Gd₂H₂I₃Cl [P3m1] by r2SCAN+rVV10 -> energy above hull 9 meV/atom, cohesive energy 3.92 eV/atom, density 6.03 g/cm³, formation energy with spin-orbit coupling -1.543 eV/atom
Sc₃GaTe₆ [Cmc2₁], gallium-site vacancy (V_Ga), under the most favorable growth conditions for the defect by r2SCAN+rVV10 with HSE06 band edges -> formation energy with Fermi level at valence band top (charge +1) 0.87 eV, formation energy with Fermi level at valence band top (charge -1) 1.37 eV, formation energy with Fermi level at valence band top (charge -2) 2.08 eV, formation energy with Fermi level at valence band top (charge -3) 2.42 eV
CsKAu₂Te₂ [P3̄m1] by r2SCAN+rVV10 -> absorption of a small sphere in water (400 to 700 nm) 6.4 μm²/μm³, absorption of a small sphere in water (700 to 1350 nm) 4.8 μm²/μm³
Ti₂Ge₅C₇ [R3m], -1.2% (0001) biaxial strain by DFT (r2SCAN) -> lattice constant a 3.221 Å, lattice constant c 56.45 Å, density 5.332 g/cm³, mean distance to the nearest neighbour 1.976 Å, shortest distance from C to its first shell of neighbours 1.963 Å, longest distance from C to its first shell of neighbours 2.069 Å
Mn4(C2O4)(PO4)2·2H2O [P21/c] by r2SCAN+U+rVV10 -> field gradient Vzz (C) 3.61 ×10²¹ V/m², field gradient's asymmetry (C) 0.32, field gradient Vzz (P) -1.44 ×10²¹ V/m², field gradient's asymmetry (P) 0.52
Bi₉Si₆O₂₆ [P1] by DFT (r2SCAN) -> electron density of states mass 3.4 m_e, effective density of conduction states at 300 K 1.6e+20 per cm³, distance to the next conduction band of its spin 2.87 eV, distance to the conduction bottom of the other spin 2.94 eV, hole mass 4.7 m_e, hole density of states mass 5.8 m_e
Sr₂AgZn₃ [Fmmm] by DFT (r2SCAN) -> interband ε2 (0.5 eV) 71, interband ε2 (0.75 eV) 23, interband ε2 (1 eV) 14, interband ε2 (1.25 eV) 18, interband ε2 (1.5 eV) 17, interband ε2 (2 eV) 7.3
ScSbSe₃ [P2₁/m] by hybrid DFT (HSE06) -> theoretical least direct gap 1.48 eV, theoretical band gap with spin-orbit coupling 1.08 eV, theoretical least direct gap with spin-orbit coupling 1.44 eV